DFT results

At the HSE06 hybrid DFT level, zinc tin nitride (P$\bar{4}$m2, #115) (temperature: 300) shows a κ$_{ph}$ at 300 K along the most thermally conductive direction, from the BTE at the HSE06 level of 65.64 W/m·K, an orientation-averaged phonon thermal conductivity at 300 K excluding phonon-isotope scattering (BTE with the HSE06 hybrid functional) of 73.52 W/m·K, a four-phonon scattering fraction for heat-carrying phonons at 300 K (BTE, HSE06) of 4.9 %, a Λ$_{50}$ at 300 K (phonon BTE, HSE06) of 144.3 nm, a 300 K lattice thermal conductivity (LTC) along a from the Peierls–Boltzmann equation using HSE06 of 65.64 W/m·K and a lattice contribution to the thermal conductivity along b at 300 K (Boltzmann transport, HSE06 hybrid functional) of 65.64 W/m·K.
According to HSE06 hybrid DFT, boron oxide (Pbcn, #60) (temperature: 300, grain: 1000) has a κ$_{ph}$ at 300 K along the most thermally conductive direction, from the BTE at the HSE06 level of 93.80 W/m·K, an orientation-averaged phonon thermal conductivity at 300 K excluding phonon-isotope scattering (BTE with the HSE06 hybrid functional) of 91.87 W/m·K, a four-phonon scattering fraction for heat-carrying phonons at 300 K (BTE, HSE06) of 4.7 %, a Λ$_{50}$ at 300 K (phonon BTE, HSE06) of 193.3 nm, a 300 K lattice thermal conductivity (LTC) along a from the Peierls–Boltzmann equation using HSE06 of 88.89 W/m·K and a lattice contribution to the thermal conductivity along b at 300 K (Boltzmann transport, HSE06 hybrid functional) of 86.35 W/m·K. When B2O3 (amorphous) is measured, the thermal conductivity is 0.52 W/(m K) (298 K, hot-wire).